Simulation summary

Cs₂RbMgF₅ [No. 71] was studied in r2SCAN meta-GGA, where its mean net atomic charge of Cs from Bader analysis equals 0.89 e, its mean net atomic charge of Rb from Bader analysis equals 0.91 e, its mean net atomic charge of Mg from Bader analysis equals 1.79 e and its mean net atomic charge of F from Bader analysis equals -0.89 e.

Within r²SCAN+rVV10, Zn2Sn2As3P [C2] (at 300 K) is found to have a cutoff frequency for 50% of the phonon heat transport in 100 nm grains of 57 1/cm and a cutoff frequency for 90% of the phonon heat transport in 100 nm grains of 120 1/cm.

Within PBE0, Sb₂O₃ [No. 227] is found to have a heat of formation of -1.30 eV atom⁻¹. Experimentally, it has a formation enthalpy of -708.8 kJ/mol, or -1.469 eV/atom (cubic, 298 K).

Within r2SCAN meta-GGA, Fe₂Pt [No. 71] is found to have a magnitude of the Fe spin magnetic moment with spin-orbit coupling of 3.12 μ_B, a magnitude of the Pt spin magnetic moment with spin-orbit coupling of 0.43 μ_B and a net spin magnetic moment including spin–orbit interaction of 6.43 μB per formula unit.

Within rVV10, a two-dimensional (2D) nanosheet of B₂S₂O₉ [No. 5] (1 layer) is found to have a cleavage energy of 0.27 J/m^2.

Within r²SCAN+rVV10 with HSE06 band edges, a Ta dopant on a Cd site in wurtzite CdSe [No. 186] (remark: further charges may be stable) is found to have a (+2/+3) defect level above the top of the valence band of 0.64 eV, a (+2/+3) defect level below the bottom of the conduction band of 0.94 eV, a (+1/+2) defect level above the top of the valence band of 1.04 eV and a (+1/+2) defect level below the bottom of the conduction band of 0.55 eV.

A C dopant on a P site in chalcopyrite MgSiP₂ was studied in r²SCAN with HSE06 band edges (remark: further charges may be stable), where its (-1/0) defect level above the top of the valence band equals 0.35 eV and its (-1/0) defect level below the bottom of the conduction band equals 1.65 eV.

MgMnSiO₅ [No. 2] was studied in r²SCAN+U, where its average electron effective mass equals 9.20 m0.

Within HSE06 hybrid DFT, LaEuPo2 [P4/mmm] is found to have a bulk modulus K of 42 GPa.

CsKMnCl₄Br₂ [No. 119] was studied in TASK, where its total magnetic moment per atom equals 0.33 μ_B/atom.

Within isotropic Eliashberg theory in r²SCAN, C49 TiSi₂ is found to have an isotropic Eliashberg T_c of 0.0 K.

Within r2SCAN meta-GGA, NaHg(SO₄)F [No. 15] is found to have a ΔE_hull of 30 meV per atom, an energy of cohesion of 3.65 eV atom⁻¹, a ρ of 5.05 g/cm3 and a formation energy with SOC of -1.555 eV atom⁻¹.